Calculated properties

[DFT (r2SCAN)] CsInO2 (I-42d): unit-cell volume (Z = 4) = 336.3 Å³
[DFT (PBEsol)] CuF3 (P6322): unit cell volume = 85.44 Å³, number of atoms in the cell = 8